| Formula | Symmetry | Functional | Remark | Result |
|---|---|---|---|---|
| Bi7 F11 O5 | C2 | DFT (r2SCAN) | signs depend on the cell's orientation | e$_{34}$ component of the piezoelectric stress tensor 0.24 C m⁻²; e$_{36}$ component of the piezoelectric stress tensor 0.31 C m⁻² |
| Hf1 S6 Zr1 | Pm | r2SCAN+rVV10 and r2SCAN | signs depend on the cell's orientation | e$_{31}$ component of the piezoelectric stress tensor 0.00 C m⁻²; e$_{32}$ component of the piezoelectric stress tensor -0.01 C m⁻²; e$_{33}$ component of the piezoelectric stress tensor 0.02 C m⁻²; e$_{35}$ component of the piezoelectric stress tensor 0.00 C m⁻² |
| Al1 Ge1 H1 Sr1 | P3m1 | DFT (r2SCAN) | signs depend on the cell's orientation | e$_{15}$ component of the piezoelectric stress tensor 0.04 C m⁻²; e$_{22}$ component of the piezoelectric stress tensor 0.26 C m⁻²; e$_{31}$ component of the piezoelectric stress tensor -0.16 C m⁻²; e$_{33}$ component of the piezoelectric stress tensor -0.60 C m⁻² |
| Al1 Cr4 Cu1 S8 | F$\bar{4}$3m | r2SCAN and HSE06 | signs depend on the cell's orientation | e$_{14}$ component of the piezoelectric stress tensor -0.01 C m⁻² |
| Bi1 P2 S6 Tl1 | P2$_{1}$ | DFT (r2SCAN) | signs depend on the cell's orientation | e$_{34}$ component of the piezoelectric stress tensor 0.02 C m⁻²; e$_{36}$ component of the piezoelectric stress tensor 0.15 C m⁻² |
| Nb12MoO33 | P1 | DFT (r2SCAN) | signs depend on the cell's orientation | e$_{21}$ component of the piezoelectric stress tensor 0.00 C m⁻²; e$_{22}$ component of the piezoelectric stress tensor 0.00 C m⁻²; e$_{23}$ component of the piezoelectric stress tensor -0.01 C m⁻²; e$_{24}$ component of the piezoelectric stress tensor 0.00 C m⁻²; e$_{25}$ component of the piezoelectric stress tensor -0.04 C m⁻²; e$_{26}$ component of the piezoelectric stress tensor -0.03 C m⁻² |
| BaNiF5 | P212121 | r2SCAN+U and HSE06 | signs depend on the cell's orientation | e$_{14}$ component of the piezoelectric stress tensor 0.10 C m⁻²; e$_{25}$ component of the piezoelectric stress tensor 0.04 C m⁻²; e$_{36}$ component of the piezoelectric stress tensor 0.07 C m⁻² |
| Al2 Te5 | Cmc2$_{1}$ | r2SCAN+rVV10 and r2SCAN | signs depend on the cell's orientation | e$_{15}$ component of the piezoelectric stress tensor 1.00 C m⁻²; e$_{24}$ component of the piezoelectric stress tensor 0.06 C m⁻²; e$_{31}$ component of the piezoelectric stress tensor 0.04 C m⁻²; e$_{32}$ component of the piezoelectric stress tensor 0.00 C m⁻²; e$_{33}$ component of the piezoelectric stress tensor 0.09 C m⁻² |
| Al1 Cr1 S3 | Cmc2$_{1}$ | r2SCAN+rVV10 and PBEsol+U | signs depend on the cell's orientation | e$_{15}$ component of the piezoelectric stress tensor -0.16 C m⁻²; e$_{24}$ component of the piezoelectric stress tensor -0.10 C m⁻²; e$_{31}$ component of the piezoelectric stress tensor 0.00 C m⁻²; e$_{32}$ component of the piezoelectric stress tensor -0.05 C m⁻²; e$_{33}$ component of the piezoelectric stress tensor 0.11 C m⁻² |